Calculated properties

Q: What does r2SCAN+U give for K2Mn2O17V9 [P1]?
A: The density is 4.12 g/cm³ and the energy above competing phases is 51 meV/atom.

Q: What does r2SCAN meta-GGA give for Ca2Mg5Pd3 [P4/mbm]?
A: The density is 4.08 g/cm³, the energy above competing phases is 98 meV/atom, the cohesive energy is 2.93 eV/atom and the states at Fermi level is 0.49 per eV per atom.

Q: What does r2SCAN+rVV10 give for H12O3Si4 [P1]?
A: The density is 1.28 g/cm³, the energy above competing phases is 103 meV/atom and the cohesive energy is 3.56 eV/atom.

Q: What does r2SCAN meta-GGA give for Cl2F2Tc [P-421m]?
A: The density is 3.64 g/cm³, the energy above competing phases is 24 meV/atom and the cohesive energy is 3.78 eV/atom.

When CuI (F-43m) is measured, the density is 5.62 g/cm³ (288 to 298 K).
Q: What does vdW-DF3-opt2 give for cuprous iodide (CuI) [P63/mmc]?
A: The density is 5.57 g/cm³ and the energy above competing phases is 43 meV/atom.

Task: estimate the r2SCAN meta-GGA result for As2GdPa [P4/mmm].
Answer: density 9.08 g/cm³, energy above competing phases 8 meV/atom and cohesive energy 5.50 eV/atom

Measurements on unstrained TiC (face centered cubic, Fm-3m) find a density of 4.92 g/cm³.
Task: estimate the DFT (PBEsol) result for rock-salt TiC [Fm-3m] (+2.4% biaxial strain in the (001) plane).
Answer: density 4.843 g/cm³, mean distance to the nearest neighbour 2.125 Å, shortest distance from C to its first shell of neighbours 2.125 Å, longest distance from C to its first shell of neighbours 2.198 Å and strain normal to the (001) plane -1.021 %

Task: estimate the r2SCAN+rVV10 result for Br4Na2Zn [Pnma].
Answer: density 3.57 g/cm³, energy above competing phases -2 meV/atom and cohesive energy 2.87 eV/atom

Experiment gives BaSnF4 (P4/nmm) a density of 5.15 g/cm³ (tetragonal, X-ray density).
Q: What does r2SCAN meta-GGA give for tetragonal barium tin tetrafluoride?
A: The density is 5.29 g/cm³, the energy above competing phases is -26 meV/atom and the cohesive energy is 4.81 eV/atom.

Task: estimate the r2SCAN+rVV10 result for KLaO6Tc2 [P4/mmm].
Answer: density 6.33 g/cm³, energy above competing phases -90 meV/atom and cohesive energy 5.93 eV/atom

Task: estimate the vdW-DF-cx result for Sm(OH)S·2H2O [Cm].
Answer: density 3.47 g/cm³

Q: What does r2SCAN+U give for VBrCl [I41md]?
A: The density is 3.75 g/cm³ and the energy above competing phases is 10 meV/atom.